Calculated properties

- pyrite-type F2Pd, temperature: 300, mass of: Pd, mass: 58.7: Boltzmann equation in r2SCAN, with Pd's mass set to 58.7 mean fractional linewidth ⟨Γ/ω⟩ at T = 300 K from the phonon BTE (r2SCAN, one element assigned a different mass) 1.21 %, relative coherence contribution to the lattice thermal conductivity at 300 K (BTE, r2SCAN, one element's mass changed) 3.47 %, four-phonon scattering fraction for heat-carrying modes at 300 K from the Boltzmann transport equation with r2SCAN and an altered atomic mass for one element 11.6 %, phonon mean free path at 50% cumulative lattice thermal conductivity at 300 K (BTE, r2SCAN, one element's mass changed) 22.7 nm